Calculated properties

Ca3Sc2NpN6 (space group C2/m) by r²SCAN shifted to the HSE06 gap -> RI (λ = 589 nm, ⊥ ab plane) 2.63, refractive index n_b at 589 nm 2.81, index of refraction for a-polarized light (589 nm) 2.82
tetragonal YIr2Sn2 (space group P4/nmm, no. 129) by r²SCAN -> σ_abs/V for a small spherical nanoparticle in water at λ = 400–700 nm 18 μm²/μm³, σ_abs/V for a small spherical nanoparticle in water at λ = 700–1350 nm 6.1 μm²/μm³
orthorhombic DyPdSn (space group Pnma, no. 62), 119Sn Mössbauer spectrum by r²SCAN -> Sn isomer shift δ (vs. CaSnO3 or SnO2) 1.66 mm/s, Sn quadrupole splitting -0.97 mm/s, principal EFG component V_zz at the Sn site 11.7 ×10²¹ V/m², EFG asymmetry parameter η at the Sn site 0.00
tetragonal Ti2MoCo (space group P4/mmm, no. 123) by r²SCAN -> V/N 14 A^3/atom